DFT results

DFT-r2SCAN predicts that VNiAs2 [#62] has a quadrupole coupling size (Ni) of 9.92 MHz and a highest NQR line (Ni) of 5.09 MHz.